Computed values

RbScZnBr<sub>6</sub> (P312, no. 149); MACE-MPA-0 (machine-learned potential); cell volume (9 atoms) 328.1 Å³; volume per atom 36.46 Å³
UPb2Na2S6 (C2/m); r2SCAN+rVV10; cell volume (Z = 2) 559.9 Å³
AlScSe3 (R3m); r2SCAN+rVV10; cell volume (hexagonal axes) 366.0 Å³; number of atoms in the cell 15
CaCu<sub>2</sub>Ga<sub>3</sub> (P6/mmm, no. 191); vdW-DF2; cell volume (6 atoms) 115.7 Å³; volume per atom 19.28 Å³